First-principles data

According to r²SCAN, CaMg2Ga2 (C2/m, monoclinic) has a real part ε_1 of the complex permittivity for 633 nm light of 3.3 and an imaginary part of the dielectric constant at a wavelength of 633 nm of 27.